Computed values

CuSnAsTe (R3m); r2SCAN meta-GGA; unit cell volume (hexagonal axes, Z = 3): 326.1 Å³; volume per atom: 27.17 Å³
tetragonal AlB₃N₄ (P4̄m2); HSE06 hybrid DFT; unit cell volume (Z = 1): 54.73 Å³
tetragonal La₂ScAlSe₆ (P4/mmm); SevenNet-l3i5+D3(BJ) (machine-learned potential); unit cell volume: 245.3 Å³; number of atoms in the cell: 10; volume per atom: 24.53 Å³
orthorhombic Cr₂SbAsO₆ (Pmc2₁); r2SCAN meta-GGA; unit cell volume (Z = 2): 219.6 Å³; volume per atom: 10.98 Å³
trigonal CuScSe₂ (P3m1); r2SCAN meta-GGA; unit cell volume: 83.64 Å³; number of formula units Z: 1
monoclinic LiZnCl₃ (C2/m); vdW-DF-cx; unit cell volume: 454.7 Å³; number of formula units Z: 4
monoclinic LiAsBr₄ (C2/m); PBE+D3(BJ); unit cell volume (12 atoms): 314.6 Å³; volume per atom: 26.22 Å³
tetragonal LaMo₂Sn₂C (P4/mmm); r²SCAN+SOC; unit cell volume: 116.7 Å³; number of formula units Z: 1
CeMoF6 (P312); r²SCAN+U; unit cell volume (8 atoms): 132.9 Å³
tetragonal LaPtAlN (P4/nmm); r2SCAN meta-GGA; unit cell volume: 140.2 Å³; number of formula units Z: 2
Cd(SH)Br (P63mc); r²SCAN+rVV10; unit cell volume (8 atoms): 172.6 Å³; volume per atom: 21.58 Å³
cubic PuNi₃ (Pm3̄m); AM05; unit cell volume: 53.67 Å³; number of atoms in the cell: 4
trigonal sodium hexachloromolybdate(III) (P3̄1c); DFT (PBE); unit cell volume: 521.2 Å³; number of formula units Z: 2
Nb2Ru (P-3m1); HSE06 hybrid DFT; unit cell volume: 96.72 Å³; number of atoms in the cell: 6
orthorhombic Mn₃CrO₄ (Cmmm); r²SCAN+U; unit cell volume (16 atoms): 176.2 Å³; volume per atom: 11.01 Å³
cubic Sc₄Fe₇Si₆ (Im3̄m); r2SCAN meta-GGA; unit cell volume (Z = 2): 473.6 Å³; volume per atom: 13.93 Å³
triclinic LiSrCuCl₃F₃ (P1); r²SCAN+D4 (remark: not the ground state); unit cell volume: 154.5 Å³; number of formula units Z: 1
trigonal HfNb₃Mo₂N₆ (P3m1); HSE06 hybrid DFT; unit cell volume (Z = 1): 124.7 Å³
trigonal SnPt₃Te₈ (P3̄m1); r²SCAN+D3(BJ); unit cell volume: 313.6 Å³; number of atoms in the cell: 12
ZnCd5S4Te2 (P1); Stillinger-Weber (force field); unit cell volume: 319.8 Å³; number of atoms in the cell: 12
triclinic Na₃CaW₄O₇N₅ (P1); r²SCAN+rVV10; unit cell volume: 232.8 Å³; number of formula units Z: 1; volume per atom: 11.64 Å³
trigonal TaSi₅C₆ (P3m1); DFT (PBE); unit cell volume: 134.2 Å³; number of formula units Z: 1
hexagonal NbFeAs (P6̄2m); MS1 (remark: not the ground state; doubtful: it relaxed to a cell whose proportions differ from the given one's by over 8%); unit cell volume (9 atoms): 128.3 Å³; volume per atom: 14.26 Å³
B2 HoRh; DFT (PBEsol); unit cell volume: 37.76 Å³; number of atoms in the cell: 2
Hf3ZrC2S2 (P3m1); r2SCAN meta-GGA; unit cell volume: 119.7 Å³; number of formula units Z: 1
triclinic NaAg₃Bi₂Ni₄V₆O₂₄ (P1̄); r²SCAN+U; unit cell volume: 506.8 Å³; number of formula units Z: 1
Ba2Pd (Pnma); r2SCAN meta-GGA; unit cell volume: 519.6 Å³; number of atoms in the cell: 12
hexagonal Rb₄Cu₆O₅ (P6̄2c); r²SCAN+U; unit cell volume (30 atoms): 569.1 Å³
BaRuO4 (I41/a); DFT (PBEsol) (remark: not the ground state); unit cell volume (24 atoms): 394.4 Å³
tetragonal Hf₃ZrPd₂ (P4mm); r2SCAN meta-GGA; unit cell volume (6 atoms): 116.8 Å³; volume per atom: 19.46 Å³
L12 MnZn3 (Pm-3m); PET-OMat-S (machine-learned potential) (remark: not the ground state); unit cell volume: 51.74 Å³; number of atoms in the cell: 4
chalcopyrite-type ZGP; SCAN; unit cell volume (Z = 4): 316.2 Å³; volume per atom: 19.76 Å³